Computed values

Q: What does r2SCAN give for Al8Zr3Sc (space group P3m1)?
A: The unscreened plasma energy of free electrons is 2.37 eV, the lowest plasmon is 16.12 eV, the sunlight absorbed by an opaque piece is 42 %, the daylight through a 10 nm film is 18 %, the width of hyperbolic range is 0.00 eV and the mean interband ε2 from 800 to 2500 nm is 42.

Q: What does r2SCAN+rVV10 give for RhBaS2 (space group Cmcm)?
A: The magnetisation is 0.040 T and the spin polarisation at Fermi level is -52 %.

Q: What does r2SCAN+rVV10 with HSE06 band edges give for AuBr(001) deposited on MoSe2(0001)?
A: The valence offset (film less substrate) is -0.488 eV and the conduction offset (film less substrate) is 0.615 eV.

Q: What does r2SCAN give for Nb2AsP (space group Imm2)?
A: The states at the Fermi level per eV per atom of its element (Nb 4d) is 0.17, the states at the Fermi level per eV per atom of its element (As 4s) is 0.001, the states at the Fermi level per eV per atom of its element (As 4p) is 0.023 and the states at the Fermi level per eV per atom of its element (P 3p) is 0.022.